| crystal | space group | method | energy of formation [eV per atom] |
|---|---|---|---|
| LiAu2Al | Fm-3m | TM | -0.46 |